{"formula": "Pd", "sg": "Fm-3m", "case": "+1.6% uniaxial strain along [111]", "observed": "unstrained Pd (Fm-3m): Sommerfeld coefficient = 9.42 mJ/(mol K²) (low-temperature calorimetry)", "xc": "PBEsol+DMFT", "Sommerfeld coefficient [mJ/(mol K²)]": 6.733}
{"formula": "hexagonal AlC2RuZr4", "sg": "No. 187", "xc": "PBEsol+DMFT", "Sommerfeld coefficient [mJ/(mol K²)]": 13.784}
{"formula": "hexagonal Hf3MnSc3Se2", "sg": "No. 189", "xc": "PBEsol+DMFT", "Sommerfeld coefficient [mJ/(mol K²)]": 29.124}
{"formula": "tetragonal NPtTi2V", "sg": "No. 123", "case": "biaxially strained by -1.5% in the (110) plane, cell otherwise fixed", "xc": "PBEsol+DMFT", "Sommerfeld coefficient [mJ/(mol K²)]": 10.365}
{"formula": "ZrV3C4", "sg": "Pm-3m", "xc": "PBEsol+DMFT", "Sommerfeld coefficient [mJ/(mol K²)]": 11.984}
{"formula": "IrNi5", "sg": "P-62m", "xc": "PBEsol+DMFT", "Sommerfeld coefficient [mJ/(mol K²)]": 53.568}
{"formula": "LiPdP", "sg": "F-43m", "xc": "PBEsol+DMFT", "Sommerfeld coefficient [mJ/(mol K²)]": 3.708}
{"formula": "trigonal C2CrMo2N2Ti", "sg": "No. 164", "xc": "PBEsol+DMFT", "Sommerfeld coefficient [mJ/(mol K²)]": 15.504}
{"formula": "Co2Pt3Ni", "sg": "P-3m1", "xc": "PBEsol+DMFT", "Sommerfeld coefficient [mJ/(mol K²)]": 154.14}
{"formula": "tetragonal CoCr2Rh4V", "sg": "No. 139", "xc": "PBEsol+DMFT", "Sommerfeld coefficient [mJ/(mol K²)]": 64.392}
{"formula": "PdNiCu", "sg": "I4mm", "case": "(110) surface, 5.6 Å film", "xc": "PBEsol+DMFT", "Sommerfeld coefficient [mJ/(mol K²)]": 65.76}
{"formula": "tetragonal LaNi2S4", "sg": "No. 88", "xc": "PBEsol+DMFT", "Sommerfeld coefficient [mJ/(mol K²)]": 48.853}
{"formula": "trigonal Al3Co2Pt", "sg": "No. 156", "xc": "PBEsol+DMFT", "Sommerfeld coefficient [mJ/(mol K²)]": 67.50}
{"formula": "MgTiCdGa", "sg": "Pmmm", "case": "-1.5% biaxial strain in the (010) plane", "xc": "PBEsol+DMFT", "Sommerfeld coefficient [mJ/(mol K²)]": 6.080}
{"formula": "cubic InNi4Sb", "sg": "No. 216", "xc": "PBEsol+DMFT", "Sommerfeld coefficient [mJ/(mol K²)]": 9.750}
{"formula": "cubic BCo3Sn", "sg": "No. 221", "xc": "PBEsol+DMFT", "Sommerfeld coefficient [mJ/(mol K²)]": 9.060}